Calculated properties

[HSE] MgCaP2Se6 (R3): computed layer band gap = 3.10 eV
[r2SCAN+rVV10] cobalt tantalum sulfide (CoTaS4) (Pmn21): computed layer band gap = 0.34 eV, computed layer least direct gap = 0.40 eV, computed layer band gap with spin-orbit coupling = 0.35 eV
[HSE] indium hafnium fluoride (In2HfF6) (P-3m1): computed layer band gap = 4.81 eV
[r2SCAN+rVV10] As2Se2S (R-3m): computed layer band gap = 1.00 eV, computed layer least direct gap = 1.21 eV
[HSE] KGeH (P21/m): computed layer band gap = 0.92 eV
[r2SCAN+rVV10] cobalt manganese selenide (CoMnSe2) (P-4m2): computed layer band gap = 0.00 eV, computed layer gap of one spin = 2.15 eV